First-principles data

| formula | symmetry | method | remark | result | expt. |
|---|---|---|---|---|---|
| trigonal BaUZrS6 | P-31c | r2SCAN+rVV10 | - | energy above hull 104 meV/atom; cohesive energy 5.36 eV/atom; density 4.33 g/cm³; formation energy with spin-orbit coupling -1.747 eV/atom | - |
| monoclinic CuMnGaS3 | Cm | r²SCAN | - | energy above hull 23 meV/atom; cohesive energy 3.96 eV/atom; density 4.03 g/cm³ | - |
| trigonal K2LiCoH6 | P-3m1 | r²SCAN | - | energy above hull 0.0 meV/atom; cohesive energy 2.58 eV/atom; density 1.97 g/cm³ | - |
| TlNi3O6 | C2/m | r2SCAN+U | - | energy above hull 79 meV/atom; density 6.73 g/cm³; formation energy with spin-orbit coupling -0.878 eV/atom | - |
| monoclinic (NH4)2MgF4 | P2_1/c | r2SCAN+rVV10 | - | energy above hull 0.0 meV/atom; cohesive energy 3.79 eV/atom; density 2.06 g/cm³ | - |
| rhombohedral K6PdAs2 | R-3m | r2SCAN+rVV10 | - | energy above hull 6 meV/atom; cohesive energy 2.20 eV/atom; density 2.88 g/cm³ | - |
| tetragonal Cs2RbCa2Cl7 | I4/mmm | r2SCAN+rVV10 | - | energy above hull 19 meV/atom; cohesive energy 3.94 eV/atom; density 2.87 g/cm³ | - |
| ErScO2Te | P21/m | r²SCAN | 4f levels left out | energy above hull 0.0 meV/atom; density 6.73 g/cm³; formation energy with spin-orbit coupling -3.181 eV/atom | - |
| CoFe3Cr2(PO4)6 | R3 | r2SCAN+U | - | energy above hull 53 meV/atom; density 3.55 g/cm³ | - |
| orthorhombic nickel(II) niobate | Pbcn | r2SCAN+U | - | energy above hull 0.0 meV/atom; density 5.61 g/cm³ | - |
| orthorhombic N2H9InP2O8 | Fdd2 | r²SCAN | - | energy above hull 0.0 meV/atom; cohesive energy 4.24 eV/atom; density 2.89 g/cm³ | - |
| monoclinic ordered Ba3Sb0.5P1.5 | P2_1/m | r2SCAN+rVV10 | - | energy above hull 17 meV/atom; cohesive energy 3.93 eV/atom; density 4.34 g/cm³; formation energy with spin-orbit coupling -1.254 eV/atom | - |
| orthorhombic iron(III) oxyfluoride | Pmmn | r2SCAN+U+rVV10 | - | energy above hull 63 meV/atom; density 4.58 g/cm³ | FeOF (rutile, P42/mnm): density = 4.55 g/cm³ (single crystal, X-ray density, X-ray cell) |
| Cs3Ge2I4Cl3 | Imm2 | r2SCAN+rVV10 | - | energy above hull 44 meV/atom; cohesive energy 3.00 eV/atom; density 4.17 g/cm³; formation energy with spin-orbit coupling -1.311 eV/atom | - |
| rhombohedral ordered FrI0.5Cl0.5 | R-3m | r2SCAN+rVV10 | - | energy above hull 60 meV/atom; density 4.93 g/cm³; formation energy with spin-orbit coupling -1.941 eV/atom | - |
| monoclinic C15H18O5S2 | Cc | r2SCAN+rVV10 | - | energy above hull 232 meV/atom; cohesive energy 4.68 eV/atom; density 1.56 g/cm³ | - |
| BaHgBr4 | I41/a | r2SCAN+rVV10 | - | energy above hull 34 meV/atom; cohesive energy 3.00 eV/atom; density 5.28 g/cm³; formation energy with spin-orbit coupling -1.512 eV/atom | - |
| trigonal KMgNiIO6 | P312 | r²SCAN | - | energy above hull 11 meV/atom; cohesive energy 3.92 eV/atom; density 3.79 g/cm³; formation energy with spin-orbit coupling -1.364 eV/atom | - |
| monoclinic LaCuSe2 | P2/m | r2SCAN+rVV10 | - | energy above hull 102 meV/atom; cohesive energy 4.89 eV/atom; density 5.90 g/cm³ | LaCuSe2 (monoclinic, P21/c): density = 6.65 g/cm³ (X-ray) |
| triclinic C28H16Br4N4 | P-1 | r2SCAN+rVV10 | - | energy above hull 398 meV/atom; cohesive energy 5.23 eV/atom; density 2.01 g/cm³ | - |
| C14H19N2O2 | Cc | r2SCAN+rVV10 | - | energy above hull 173 meV/atom; cohesive energy 4.69 eV/atom; density 1.27 g/cm³ | - |
| rhombohedral K4Pu3SbS8 | R-3m | r2SCAN+rVV10 | - | energy above hull 6 meV/atom; cohesive energy 4.33 eV/atom; density 4.96 g/cm³; formation energy with spin-orbit coupling -1.675 eV/atom | - |
| monoclinic Na2Sc2ThTe6 | C2/m | r2SCAN+rVV10 | - | energy above hull 24 meV/atom; cohesive energy 4.30 eV/atom; density 5.32 g/cm³; formation energy with spin-orbit coupling -1.383 eV/atom | - |
| monoclinic C12H10CoN6O6 | P2_1/c | r2SCAN+rVV10 | - | energy above hull 216 meV/atom; cohesive energy 5.12 eV/atom; density 1.88 g/cm³ | - |